{"compound": "monoclinic Mo3CrRh6 intermetallic", "space_group": "P2_1/m, no. 11", "method": "DFT-r2SCAN", "calculated band gap [eV]": 0.00}
{"compound": "hexagonal HfMgB4 (hafnium magnesium boride)", "space_group": "P6/mmm, no. 191", "system": "2/2 superlattice", "method": "DFT-HSE06", "calculated band gap [eV]": 0.00}
{"compound": "trigonal Ti3B8O6N8", "space_group": "P-3, no. 147", "method": "DFT-HSE06", "calculated band gap [eV]": 1.89}
{"compound": "orthorhombic Ra2MnPuO6 (radium manganese plutonium oxide)", "space_group": "Fmmm, no. 69", "method": "DFT-HSE06", "calculated band gap [eV]": 2.81}
{"compound": "triclinic C10H22Cl2CuN2O8S2", "space_group": "P-1, no. 2", "method": "DFT-HSE06", "calculated band gap [eV]": 2.65}
{"compound": "In2AgAu3Sn3", "space_group": "P3m1", "system": "on the lattice of In2CuAu3Sn3", "method": "DFT-r2SCAN", "calculated band gap [eV]": 0.00}
{"compound": "tetragonal CdHfN2 (cadmium hafnium nitride)", "space_group": "I4_1/amd, no. 141", "method": "DFT-HSE06", "calculated band gap [eV]": 1.57}
{"compound": "rhombohedral VCoNiSi3 (vanadium cobalt nickel silicide)", "space_group": "R3m, no. 160", "method": "mBEEF", "remark": "doubtful: the gap is so narrow that the bands may be crossed or inverted", "calculated band gap [eV]": 0.14}
{"compound": "dimorphite (tetraarsenic trisulfide)", "method": "HSEsol", "calculated band gap [eV]": 2.78}
{"compound": "monoclinic Y3SbTe6", "space_group": "C2/m, no. 12", "method": "DFT-HSE06", "calculated band gap [eV]": 1.76}
{"compound": "tetragonal K2CrH5 (potassium chromium hydride)", "space_group": "P4/mmm, no. 123", "method": "DFT-HSE06", "calculated band gap [eV]": 4.15}
{"compound": "monoclinic Li2ZnGeSe2S2", "space_group": "C2, no. 5", "method": "DFT-HSE06", "calculated band gap [eV]": 3.34}